Task: estimate the r²SCAN+U result for Cu3MnO6 in P21/c.
Answer: bulk modulus B 157 GPa

Q: What does r²SCAN+U give for K2Mn3F8 in Cmmm, #65?
A: The bulk modulus B is 69 GPa.